{"compound": "cubic CoMn", "space_group": "Pm3̄m", "system": "(210) surface", "method": "DFT-r2SCAN", "E_vac − EF [eV]": 4.04}
{"compound": "YAuSn", "space_group": "P63mc", "system": "(0001) surface, ending in Y over Au", "method": "DFT-r2SCAN", "E_vac − EF [eV]": 2.24}
{"compound": "tetragonal Co₄GaMn₃", "space_group": "I4/mmm", "system": "(001) surface, outermost layer MnGa, subsurface 2 Co", "method": "DFT-r2SCAN", "E_vac − EF [eV]": 3.89}
{"compound": "orthorhombic Ag₁₀CaZn₂", "space_group": "Fmmm", "system": "(021) surface", "method": "DFT-r2SCAN", "E_vac − EF [eV]": 4.02}
{"compound": "Pd₃W", "system": "(100)-cut slab, about 9 Å thick ({0001} on the underlying hexagonal axes), with Ni for the outermost Pd", "method": "DFT-HSE06", "E_vac − EF [eV]": 4.99}
{"compound": "hexagonal La₅Sn₃", "space_group": "P6₃/mcm", "system": "(101̄0) surface, outermost layer LaSn, subsurface La", "method": "DFT-r2SCAN", "E_vac − EF [eV]": 2.88}
{"compound": "tetragonal InNi₂Y₂", "space_group": "P4/mbm", "system": "(211) surface, no spin", "method": "DFT-r2SCAN", "E_vac − EF [eV]": 3.52}
{"compound": "SiWZr", "system": "(001)-cut slab, about 8 Å thick (on the ordered crystal's own axes), with Ti for the outermost Zr", "method": "DFT-PBEsol", "E_vac − EF [eV]": 4.53}
{"compound": "orthorhombic TaW₃", "space_group": "Immm", "system": "(010) surface", "method": "DFT-r2SCAN", "E_vac − EF [eV]": 4.78}
{"compound": "SrNb5Se8", "space_group": "C2/m", "system": "(001) surface, ending in Nb over SrSe2", "method": "DFT-r2SCAN", "E_vac − EF [eV]": 3.17}
{"compound": "rhombohedral CoCu₅Ni₂", "space_group": "R3m", "system": "(112̄0) surface, 6.2 Å film", "method": "DFT-PBEsol", "E_vac − EF [eV]": 4.58}
{"compound": "cubic AlMgNbRu", "space_group": "F4̄3m", "system": "(110) surface, 13.3 Å film", "method": "DFT-r2SCAN", "E_vac − EF [eV]": 4.19}
{"compound": "tetragonal Al₁₀CaCr₂", "space_group": "P4/nmm", "system": "(100) surface, outermost layer Ca₂Cr₂Al₂, subsurface 4 Al", "method": "DFT-r2SCAN", "E_vac − EF [eV]": 3.60}
{"compound": "Ta13Nb2", "space_group": "P42/mnm", "system": "(301) surface", "method": "DFT-PBEsol", "E_vac − EF [eV]": 3.97}
{"compound": "trigonal AgAu₂CaGa₂", "space_group": "P3̄m1", "system": "(0001) surface, outermost layer AuGa, subsurface Ag", "method": "DFT-r2SCAN", "E_vac − EF [eV]": 4.55}
{"compound": "Sc6SiN4", "space_group": "I4/mmm", "system": "(114) surface", "method": "DFT-PBEsol", "E_vac − EF [eV]": 2.84}
{"compound": "monoclinic SnY₂Zn", "space_group": "P2₁/m", "system": "(100) surface, 11.2 Å film", "method": "DFT-r2SCAN", "E_vac − EF [eV]": 3.81}
{"compound": "tetragonal Rh₅Ta₄", "space_group": "I4/mmm", "system": "(100) surface, outermost layer 2 Rh, subsurface Ta", "method": "DFT-r2SCAN", "E_vac − EF [eV]": 4.14}
{"compound": "B1 AsIn", "system": "(100) surface, outermost layer AsIn, subsurface AsIn", "method": "DFT-r2SCAN", "E_vac − EF [eV]": 4.70, "expt.": "AsIn (F-43m): work function = 4.55 eV (300 K, photoelectric emission)"}
{"compound": "orthorhombic RhSiY", "space_group": "Pnma", "system": "(101) surface, outermost layer Y₂Si, subsurface Rh", "method": "DFT-r2SCAN", "E_vac − EF [eV]": 2.87}
{"compound": "Fe5Ge2B", "space_group": "I4/mcm", "system": "(101) surface", "method": "DFT-r2SCAN", "E_vac − EF [eV]": 4.54}
{"compound": "cubic AuCa₂Pd", "space_group": "Fm3̄m", "system": "(110) surface, 7.5 Å film", "method": "DFT-HSE06", "E_vac − EF [eV]": 3.00}
{"compound": "TiPt2Cu", "space_group": "P4/mmm", "system": "(110) surface, 11.4 Å film", "method": "DFT-HSE06", "E_vac − EF [eV]": 4.76}
{"compound": "trigonal AuCo₃Sn₂", "space_group": "P3̄m1", "system": "(101̄0) surface, 14.9 Å film", "method": "DFT-HSE06", "E_vac − EF [eV]": 4.30}